DFT results

Ba₆As₃S in #14 | r2SCAN+rVV10 | ΔE_hull: 101 meV/atom | E_coh per atom: 3.99 eV/atom | DOS at the Fermi level: 0.33 per eV per atom | Sommerfeld constant without mass enhancement: 7.8 mJ/(mol K²) | ρ_calc: 4.59 g cm⁻³
HfBi in #63 | r²SCAN | ΔE_hull: 0.0 meV/atom | E_coh per atom: 4.57 eV/atom | DOS at the Fermi level: 0.49 per eV per atom | Sommerfeld constant without mass enhancement: 2.30 mJ/(mol K²) | ρ_calc: 13.06 g cm⁻³ | ΔEf with SOC: -0.225 eV/atom
HfZnAl in #187 | r²SCAN | ΔE_hull: 18 meV/atom | E_coh per atom: 4.23 eV/atom | DOS at the Fermi level: 0.31 per eV per atom | Sommerfeld constant without mass enhancement: 2.19 mJ/(mol K²) | ρ_calc: 8.88 g cm⁻³ | ΔEf with SOC: -0.417 eV/atom
Pd₂CuZn₃ in #164 | r²SCAN | ΔE_hull: 23 meV/atom | E_coh per atom: 3.16 eV/atom | DOS at the Fermi level: 0.29 per eV per atom | Sommerfeld constant without mass enhancement: 4.08 mJ/(mol K²) | ρ_calc: 9.67 g cm⁻³
Ca₂AgSn₈ in #123 | r²SCAN | ΔE_hull: 122 meV/atom | E_coh per atom: 3.19 eV/atom | DOS at the Fermi level: 0.46 per eV per atom | Sommerfeld constant without mass enhancement: 12.0 mJ/(mol K²) | ρ_calc: 6.46 g cm⁻³ | ΔEf with SOC: -0.180 eV/atom
La₃CdFe₄O₁₂ in #6 | r2SCAN+U | ΔE_hull: 23 meV/atom | DOS at the Fermi level: 0.12 per eV per atom | Sommerfeld constant without mass enhancement: 5.8 mJ/(mol K²) | ρ_calc: 6.63 g cm⁻³
CrCoAs₂ in #31 | r²SCAN | ΔE_hull: 48 meV/atom | E_coh per atom: 3.75 eV/atom | DOS at the Fermi level: 0.39 per eV per atom | Sommerfeld constant without mass enhancement: 3.68 mJ/(mol K²) | ρ_calc: 7.16 g cm⁻³
CeCo2Si2 in I4/mmm | r²SCAN | ΔE_hull: 0.0 meV/atom | E_coh per atom: 5.25 eV/atom | DOS at the Fermi level: 0.87 per eV per atom | Sommerfeld constant without mass enhancement: 10.20 mJ/(mol K²) | ρ_calc: 6.84 g cm⁻³ [lab value: Sommerfeld coefficient = 10 mJ/(mol K²)]
Y₂BiAs in #194 | r2SCAN+rVV10 | ΔE_hull: 48 meV/atom | E_coh per atom: 5.01 eV/atom | DOS at the Fermi level: 0.17 per eV per atom | Sommerfeld constant without mass enhancement: 1.56 mJ/(mol K²) | ρ_calc: 6.88 g cm⁻³ | ΔEf with SOC: -1.434 eV/atom
Re₂SbO₆ in #15 | r²SCAN | ΔE_hull: 0.0 meV/atom | E_coh per atom: 5.47 eV/atom | DOS at the Fermi level: 0.24 per eV per atom | Sommerfeld constant without mass enhancement: 5.22 mJ/(mol K²) | ρ_calc: 9.01 g cm⁻³ | ΔEf with SOC: -1.603 eV/atom
Y₂PdZn₂ in #12 | r²SCAN | ΔE_hull: 61 meV/atom | E_coh per atom: 3.64 eV/atom | DOS at the Fermi level: 0.62 per eV per atom | Sommerfeld constant without mass enhancement: 7.35 mJ/(mol K²) | ρ_calc: 6.51 g cm⁻³
ZrVFe in Amm2 | r²SCAN | ΔE_hull: 10 meV/atom | E_coh per atom: 5.11 eV/atom | DOS at the Fermi level: 0.64 per eV per atom | Sommerfeld constant without mass enhancement: 4.53 mJ/(mol K²) | ρ_calc: 6.95 g cm⁻³
Pd₄Cu₃Au in #51 | r²SCAN | ΔE_hull: 36 meV/atom | E_coh per atom: 4.02 eV/atom | DOS at the Fermi level: 0.52 per eV per atom | Sommerfeld constant without mass enhancement: 9.76 mJ/(mol K²) | ρ_calc: 11.97 g cm⁻³ | ΔEf with SOC: -0.090 eV/atom
ScRhPtIn in #119 | r²SCAN | ΔE_hull: 2 meV/atom | E_coh per atom: 5.36 eV/atom | DOS at the Fermi level: 0.26 per eV per atom | Sommerfeld constant without mass enhancement: 2.48 mJ/(mol K²) | ρ_calc: 11.3 g cm⁻³ | ΔEf with SOC: -0.958 eV/atom
Sr₂Pd₈P in #38 | r²SCAN | ΔE_hull: 0.0 meV/atom | E_coh per atom: 4.23 eV/atom | DOS at the Fermi level: 0.43 per eV per atom | Sommerfeld constant without mass enhancement: 11.1 mJ/(mol K²) | ρ_calc: 8.58 g cm⁻³
NbFe₆Al₅ in #71 | r²SCAN | ΔE_hull: 116 meV/atom | E_coh per atom: 4.54 eV/atom | DOS at the Fermi level: 0.52 per eV per atom | Sommerfeld constant without mass enhancement: 14.6 mJ/(mol K²) | ρ_calc: 6.08 g cm⁻³